## Hf3Al3C [No. 227]
DFT (r2SCAN) results
formation energy: -0.59 eV per atom